DFT results

With r2SCAN, we obtain for NiSc3 in Pnma a formation energy per atom of -0.3 eV/atom.
Calculations on cubic Zr2C with r2SCAN yield a formation energy per atom of -0.7 eV/atom.
With PBEsol, we obtain for Nb3HfSi2Ge2 in Pm a formation energy per atom of -0.6 eV/atom.
Calculations on MoPuN3 in P2_1/m with r2SCAN yield a formation energy per atom of -1.0 eV/atom.
With r2SCAN+rVV10, we obtain for GaCu2BS4 in I-42m a formation energy per atom of -0.5 eV/atom.
Calculations on HfZr2S4Se2 in Cm with vdW-DF3-opt1 yield a formation energy per atom of -1.6 eV/atom.
Calculations on Be3PbS3Se in Pmm2 with LDA yield a formation energy per atom of -0.8 eV/atom.
With r2SCAN, we obtain for Al5Ga in P6_3/mmc a formation energy per atom of 0.0 eV/atom.
With r2SCAN+D3(BJ), we obtain for GaS in P6_3/mmc (initially NiAs-type) a formation energy per atom of -0.5 eV/atom. Measurements on GaS (hexagonal, P63/mmc) find a formation enthalpy of -209.2 kJ/mol (298 K).
Calculations on PtKCsP2 in Cmcm with r2SCAN+rVV10 yield a formation energy per atom of -0.7 eV/atom.
With r2SCAN, we obtain for AlIn4Hf5 in P4/mmm a formation energy per atom of -0.3 eV/atom.
With vdW-DF-cx, we obtain for SnNi2 in P4/nmm (remark: doubtful: it includes the strain energy of another functional's geometry) a formation energy per atom of -0.1 eV/atom.
With r2SCAN, we obtain for Nb2Y2Ge2C in I4/mmm a formation energy per atom of -0.7 eV/atom.
With r2SCAN, we obtain for In3Pt7 in C2/m a formation energy per atom of -0.4 eV/atom.
With r2SCAN+rVV10, we obtain for AlZn2Te4 in P-42m a formation energy per atom of -0.4 eV/atom.
Calculations on Cs2Te5 in C2/m with PET-MAD-S 1.6 (machine-learned potential) yield a formation energy per atom of -0.7 eV/atom.
With r2SCAN, we obtain for Ni2Ta3Ge in Fd-3m a formation energy per atom of -0.3 eV/atom.
Calculations on SnZn4S6 in C222 with r2SCAN yield a formation energy per atom of -0.8 eV/atom.
Calculations on RbCePo2 in P63/mmc with r2SCAN+rVV10 yield a formation energy per atom of -1.4 eV/atom.
Calculations on C2H9N5O7 in P-1 with r2SCAN+rVV10 yield a formation energy per atom of -0.3 eV/atom.
Calculations on AlZn3V12 in Pmmm with r2SCAN yield a formation energy per atom of -0.1 eV/atom.
With PBEsol+D3(BJ), we obtain for MgLi2Cl4 in Cmmm (remark: doubtful: it includes the strain energy of another functional's geometry) a formation energy per atom of -2.0 eV/atom.
With r2SCAN, we obtain for Zr3BN in Cmcm a formation energy per atom of -1.1 eV/atom.
Calculations on MoTiCN in R3m with MS-PBEl yield a formation energy per atom of -0.7 eV/atom.